Calculations on cubic Ti3FeAl2B [Fd-3m] with PBE yield a unit cell volume (Z = 16) of 1566 Å³.